{"compound": "Sc3Ni2Ru", "space_group": "P4/mmm, #123", "method": "DFT (r2SCAN)", "EFG V_zz (Ni) [×10²¹ V/m²]": -0.37, "EFG asymmetry parameter η at the Ni site": 0.00, "magnitude of the Ni quadrupole coupling constant [MHz]": 1.43, "highest nuclear quadrupole resonance frequency of nickel [MHz]": 0.717, "EFG V_zz (Ru) [×10²¹ V/m²]": 4.47, "EFG asymmetry parameter η at the Ru site": 0.00}
{"compound": "cubic Rb2Se", "method": "r²SCAN+rVV10", "density-of-states mass of conduction electrons [m_e]": 0.33, "effective density of states at the conduction band edge at 300 K [cm⁻³]": 4.7e+18, "energy difference between the first and second conduction bands [eV]": 2.78, "hole effective mass [m_e]": 5.2, "hole density-of-states effective mass [m_e]": 18, "valence band effective density of states N_v at 300 K [cm⁻³]": 1.9e+21}